First-principles data

Task: estimate the DFT-r2SCAN result for a (311) slab of cubic intermetallic TaW (space group No. 227) (3.9 Å thick film).
Answer: average nearest-neighbour interatomic distance 2.483 Å, vertical distance between the film's topmost and bottommost nuclei 3.188 Å and shortest interatomic distance 2.356 Å